First-principles data

We ran DFT-r2SCAN on Sc2Fe3Si3 (P21/m) (remark: the magnetic order is undecided) and found that its magnetic moment is 0.70 μB per atom.
When MnRh2Zn (Fm-3m) is calculated with DFT-r2SCAN, the magnetic moment is 0.00 μB per atom.